Computed values

r²SCAN run on Mo3Co2Cu3 [P-62m, #189] finished: average volume per atom = 13.2 A^3/atom
r2SCAN+rVV10 with HSE06 band edges run on RbAgSe4 [P212121], N on Se's site, site 4a at 0.14 0.36 0.82 finished: charge-state transition level (+/0) referenced to the VBM = 0.36 eV, charge-state transition level (+/0) under the CBM = 1.58 eV, charge-state transition level (0/-) referenced to the VBM = 1.11 eV, charge-state transition level (0/-) under the CBM = 0.83 eV
r²SCAN run on YNbAl4 [F-43m, #216] finished: bulk modulus B_0 = 113 GPa
r2SCAN with HSE06 band edges run on Ca2SnO4 (calcium orthostannate) [Pbam, #55], substitutional Al impurity at the Sn site, at the defect's most favorable μ limit finished: E_form (E_F at midgap) = 1.16 eV